gamma0-Li$_{2}$MgSiO$_{4}$, calculated at 600 K by DFT (r2SCAN) => wavenumber below which modes carry 50% of the heat in a polycrystal with 100 nm grains 99 1/cm, wavenumber below which modes carry 90% of the heat in a polycrystal with 100 nm grains 237 1/cm
Ba3Fe2TeO9 (space group P63mc), at 300 K by r²SCAN+U => wavenumber below which modes carry 50% of the heat in a polycrystal with 100 nm grains 62 1/cm, wavenumber below which modes carry 90% of the heat in a polycrystal with 100 nm grains 213 1/cm
corundum-type Tm$_{2}$S$_{3}$, calculated at 300 K by DFT (r2SCAN) => wavenumber below which modes carry 50% of the heat in a polycrystal with 100 nm grains 55 1/cm, wavenumber below which modes carry 90% of the heat in a polycrystal with 100 nm grains 126 1/cm
monoclinic CaBiO$_{2}$Cl (space group P2$_{1}$/m), calculated at 600 K by DFT (r2SCAN) => wavenumber below which modes carry 50% of the heat in a polycrystal with 100 nm grains 54 1/cm, wavenumber below which modes carry 90% of the heat in a polycrystal with 100 nm grains 369 1/cm